First-principles data

- rhombohedral lanthanum gallate: DFT-PBEsol volume of the unit cell (hexagonal axes, 30 atoms) 351.1 Å³